Calculated properties

compound & symmetry & case & method & result \\
\hline
Ca-Pt-In compound Ca8PtIn2 & C2/m & (001) facet, 6.7 Å thin film & PBEsol & E_vac − E_F 3.1 eV \\
lanthanum nickel silicide (La3Ni4Si4) & Immm & - & r2SCAN & ħΩ_p 3.3 eV; ⟨v_F²⟩^(1/2) 0.32 ×10⁶ m/s; density of states at the Fermi level for both spins 0.73 per eV per atom; electron-phonon coupling strength 0.61; transport e-ph coupling strength (λ_tr) 0.65; λ_tr-weighted median phonon energy 13 meV \\